Q: What does r2SCAN+rVV10 give for Sr2CuSi [R3m, #160]?
A: The n(Cu 3d) per atom summed over filled states is 9.8, the occupied Cu 3d band centre relative to E_F is -3.25 eV, the n(Si 3p) per atom summed over filled states is 4.0 and the occupied Si 3p band centre relative to E_F is -2.02 eV.

Q: What does r2SCAN+rVV10 give for Sr3NbAs4 [Pnma]?
A: The n(Nb 4d) per atom summed over filled states is 4.3, the occupied Nb 4d band centre relative to E_F is -2.55 eV, the n(As 4s) per atom summed over filled states is 1.7, the occupied As 4s band centre relative to E_F is -10.41 eV, the n(As 4p) per atom summed over filled states is 4.2 and the occupied As 4p band centre relative to E_F is -2.39 eV.

Task: estimate the DFT (r2SCAN) result for Ba3Al2(HPO3)6 [R-3].
Answer: n(P 3p) per atom summed over filled states 1.5, normalized first moment of the occupied P 3p projected density of states about the VBM -5.09 eV, n(O 2p) per atom summed over filled states 5.1 and normalized first moment of the occupied O 2p projected density of states about the VBM -2.41 eV

Task: estimate the r2SCAN+U result for Eu3Mn2CmO8 [Amm2, #38].
Answer: Cm 6d orbital occupancy per atom 1.2, mean energy of the occupied curium 6d states measured from E_F -4.42 eV, Cm 5f orbital occupancy per atom 7.1, mean energy of the occupied curium 5f states measured from E_F -2.94 eV, n(O 2p) per atom summed over filled states 4.9 and occupied O 2p band centre relative to E_F -4.17 eV

Q: What does DFT (r2SCAN) give for EuSnTeO6 [P312, #149]?
A: The n(Sn 5p) per atom summed over filled states is 0.9, the occupied Sn 5p band centre relative to E_F is -7.21 eV, the n(Te 5s) per atom summed over filled states is 0.8, the occupied Te 5s band centre relative to E_F is -12.76 eV, the n(Te 5p) per atom summed over filled states is 1.3 and the occupied Te 5p band centre relative to E_F is -8.57 eV.

Q: What does DFT (r2SCAN) give for NaPdHg [Imma, #74]?
A: The n(Pd 4d) per atom summed over filled states is 9.6, the occupied Pd 4d band centre relative to E_F is -2.39 eV, the n(Hg 5d) per atom summed over filled states is 9.9 and the occupied Hg 5d band centre relative to E_F is -7.67 eV.

Q: What does DFT (r2SCAN) give for ScNiRhGa [F-43m]?
A: The n(Ga 4s) per atom summed over filled states is 1.2, the occupied Ga 4s band centre relative to E_F is -7.46 eV, the n(Ga 4p) per atom summed over filled states is 2.5 and the occupied Ga 4p band centre relative to E_F is -3.51 eV.

Task: estimate the DFT (r2SCAN) result for FeCo2Ni3 [P21/m].
Answer: n(Fe 3d) per atom summed over filled states 6.7, occupied Fe 3d band centre relative to E_F -3.13 eV, n(Co 3d) per atom summed over filled states 7.7, occupied Co 3d band centre relative to E_F -2.83 eV, n(Ni 3d) per atom summed over filled states 8.8 and occupied Ni 3d band centre relative to E_F -2.38 eV